Computed values

With PBE, we obtain for cubic ZnAu$_2$Mn (space group Fm$\bar{3}$m) a total magnetic moment per formula unit of 4.07 μB.
Calculations on hexagonal AlTlRbF$_5$ (space group P$\bar{6}$m2) with r2SCAN yield a total magnetic moment per formula unit of 0.00 μB.
Calculations on tetragonal Cd$_2$RaAs$_2$ (space group I4/mmm) with HSE06 yield a total magnetic moment per formula unit of 0.00 μB.
With LDA, we obtain for tetragonal ZnCuO$_2$ (space group P$\bar{4}$m2) a total magnetic moment per formula unit of 0.98 μB.
With r2SCAN, we obtain for tetragonal AgNiTi$_4$ (space group P4/mmm) a total magnetic moment per formula unit of 0.00 μB.
Calculations on Li2MnAg2Ge3 (space group Pn-3m) with PBE yield a total magnetic moment per formula unit of 0.00 μB.
Calculations on BaMnF4 (space group Cmc21) with r2SCAN+rVV10 (remark: in its own antiferromagnetic order) yield a total magnetic moment per formula unit of 0.00 μB.
With PBEsol, we obtain for trigonal Hf$_6$Ca$_3$N$_8$ (space group P$\bar{3}$m1) a total magnetic moment per formula unit of 0.00 μB.
With HSE06, we obtain for trigonal InZnMoF$_6$ (space group P312) a total magnetic moment per formula unit of 3.00 μB.
With r2SCAN, we obtain for triclinic Nb$_7$TiZr$_8$C$_{16}$ (space group P$\bar{1}$) a total magnetic moment per formula unit of 0.00 μB.
With r2SCAN, we obtain for tetragonal AlTa$_2$ (space group I4/mcm) a total magnetic moment per formula unit of 0.00 μB.
With PBE, we obtain for D022-ordered Ni$_3$Cr (remark: not the ground state) a total magnetic moment per formula unit of 1.27 μB.
Calculations on tetragonal NiNaK$_2$F$_6$ (space group I4/mmm) with r2SCAN+U yield a total magnetic moment per formula unit of 1.0 μB.
With PBE0, we obtain for C14 ScMn2 (space group P63/mmc) a total magnetic moment per formula unit of 0.01 μB.
Calculations on CeCoZn2 (space group Cmcm, #63) with r2SCAN (remark: the magnetic order is undecided) yield a total magnetic moment per formula unit of 0.03 μB.
With HSE06, we obtain for trigonal CrLiCs$_2$F$_6$ (space group P$\bar{3}$m1) a total magnetic moment per formula unit of 3.0 μB.
Calculations on SmAuGa3 (space group I-4m2, #119) with r2SCAN (remark: another spin order may be lower) yield a total magnetic moment per formula unit of 5.75 μB.
Calculations on rhombohedral RbPS$_3$ (space group R3m) with r2SCAN+rVV10 yield a total magnetic moment per formula unit of 0.00 μB.
With r2SCAN+rVV10, we obtain for orthorhombic SiHCl (space group Pnma) a total magnetic moment per formula unit of 0.00 μB.
With HSE06, we obtain for orthorhombic Sn$_2$MgO$_3$ (space group Pnma) a total magnetic moment per formula unit of 0.00 μB.
With PBEsol, we obtain for SrFeAl2 (space group Cmcm) (remark: not the ground state) a total magnetic moment per formula unit of 1.34 μB.
With HSE06+D3, we obtain for rhombohedral BiTlTe$_2$ (space group R3m) a total magnetic moment per formula unit of 0.00 μB.
With optB86b-vdW, we obtain for TiFePd2 (space group I4/mmm) (remark: another spin order may be lower) a total magnetic moment per formula unit of 2.29 μB.
Calculations on rhombohedral SnSbTe$_3$ (space group R3m) with r2SCAN yield a total magnetic moment per formula unit of 0.00 μB.
With r2SCAN, we obtain for monoclinic ZrAl$_{12}$Sr$_7$O$_{24}$Se$_2$ (space group Cm) a total magnetic moment per formula unit of 0.00 μB.
With r2SCAN, we obtain for cubic Ti$_2$Ca$_3$Si$_3$O$_{12}$ (space group Ia$\bar{3}$d) (remark: the magnetic order is undecided) a total magnetic moment per formula unit of 0.00 μB.
Calculations on triclinic W$_4$Ta$_5$C$_{10}$ (space group P$\bar{1}$) with r2SCAN yield a total magnetic moment per formula unit of 0.00 μB.
With r2SCAN+U+rVV10, we obtain for trigonal Co$_2$B$_6$O$_{12}$F$_3$N (space group P3) (remark: the magnetic order is undecided) a total magnetic moment per formula unit of 6.0 μB.
Calculations on LiTlSO4 (space group P63) with r2SCAN+rVV10 yield a total magnetic moment per formula unit of 0.00 μB.
Calculations on rhombohedral RuPdF$_6$ (space group R$\bar{3}$) with HSE06 (remark: other calculations of this phase find no net moment) yield a total magnetic moment per formula unit of 4.0 μB.
With PBE, we obtain for cubic InYbLi$_2$ (space group Fm$\bar{3}$m) a total magnetic moment per formula unit of 0.00 μB.
With r2SCAN, we obtain for Rb2CdFeF6 (space group P4/mmm) a total magnetic moment per formula unit of 0.00 μB.